Computed values

Task: estimate the DFT (r2SCAN) result for LaIrZn2 (space group Cmcm).
Answer: interband ε2 (0.5 eV) 43, interband ε2 (0.75 eV) 38, interband ε2 (1 eV) 27, interband ε2 (1.25 eV) 21, interband ε2 (1.5 eV) 23 and interband ε2 (2 eV) 18

Q: What does r2SCAN with spin–orbit coupling give for ordered InSe0.75S0.25 (space group P6_3mc)?
A: The r2SCAN gap with the coupling is 0.92 eV.

Task: estimate the DFT (r2SCAN) result for LaCo2Ge2 (space group I4/mmm).
Answer: shear modulus 65 GPa and Young's modulus 161 GPa

Q: What does DFT (r2SCAN) give for FeTi6S12 (space group C2/m)?
A: The elastic constant (C44) is 58.0 GPa, the elastic constant (C55) is 40.9 GPa, the elastic constant (C66) is 31.2 GPa, the elastic constant (C15) is -10.5 GPa, the elastic constant (C25) is -0.4 GPa and the elastic constant (C35) is -26.7 GPa.

Q: What does DFT (r2SCAN) give for CoRhAl2 (space group P4/mmm)?
A: The absorption of a small sphere in water (400 to 700 nm) is 18 μm²/μm³ and the absorption of a small sphere in water (700 to 1350 nm) is 6.6 μm²/μm³.

Q: What does DFT (r2SCAN) give for BaSrOTe (space group P4/nmm) (1 + 1 superlattice)?
A: The formation energy is -2.52 eV per atom.

Task: estimate the r2SCAN+U result for Sr3TiMoO7 (space group Imm2).
Answer: elastic constant (C44) 73.4 GPa, elastic constant (C55) 71.7 GPa and elastic constant (C66) 81.5 GPa

Task: estimate the DFT (r2SCAN) result for Sc2NiPd5 (space group Pbam).
Answer: plasma frequency 4.05 eV, rms Fermi velocity 4.28 ×10⁵ m/s, resistivity times mean free path 15.3 ×10⁻¹⁶ Ω m², lowest plasma frequency 3.57 eV, highest plasma frequency 4.39 eV and resistivity times mean free path along best axis 12.8 ×10⁻¹⁶ Ω m²

Task: estimate the r2SCAN+rVV10 result for a film of trigonal BaMg2P2(0001) on trigonal BaMg2Bi2(0001).
Answer: work of separation 0.84 J/m², shortest distance across 2.73 Å and interface dipole -0.66 eV

Experimentally, NH4FePO4(H2O) (orthorhombic, Pmn21) has a density of 2.57 g/cm³.
Q: What does r2SCAN+U+rVV10 give for NH4FePO4·H2O (space group Pc)?
A: The density is 2.63 g/cm³ and the energy above competing phases is -8 meV/atom.

Task: estimate the isotropic Eliashberg theory in r2SCAN result for V2RuN (space group P63/mmc).
Answer: superconducting temperature by isotropic Eliashberg theory 2.1 K

Task: estimate the hybrid DFT (HSE06) result for Na2Co3O6 (space group C2/m).
Answer: sizes of the largest moments within atomic spheres (Co) 1.05 μB